Formula & Space group & Functional & Result \\
\hline
calcium-intercalated graphite (C$_{6}$Ca) & - & HSEsol & unit cell volume (hexagonal axes) 213.5 Å³; number of formula units Z 3 \\
epsilon-indium monoselenide & - & RPBE+D3 & volume of the unit cell (Z = 4) 242.4 Å³; volume per atom 30.30 Å³ \\
Ca5Mo2N7 & P-1 & DFT-r2SCAN & cell volume (28 atoms) 438.5 Å³; volume per atom 15.66 Å³ \\
monoclinic RbS$_{6}$Sb & P2$_{1}$/c & r2SCAN+rVV10 & conventional cell volume (32 atoms) 877.8 Å³ \\
orthorhombic GePb$_{2}$SSe$_{2}$ & Immm & AM05 & unit cell volume (12 atoms) 314.6 Å³ \\
tetragonal RhTaTi$_{2}$ & P4/mmm & MS1 & volume of the conventional unit cell (Z = 1) 63.69 Å³; volume per atom 15.92 Å³ \\
rhombohedral Cl$_{6}$GeK$_{2}$Mg & R$\bar{3}$ & DFT-PBEsol & volume of the conventional unit cell (hexagonal axes) 764.7 Å³; number of formula units Z 3 \\
Zr4V2C3 & P31m & mBEEF & cell volume (9 atoms) 134.0 Å³ \\